| Formula | Symmetry | System | Method | E_g (paramagnetic, frontier-band DMFT) [eV] | Long-lived μ_loc (DMFT, frontier bands) [Bohr magnetons] |
|---|---|---|---|---|---|
| VAlO3 | No. 2 | bands: r2scan, kelvin: 600 | r²SCAN+DMFT on the frontier bands at 600 K, paramagnetic | 3.25 | 2 |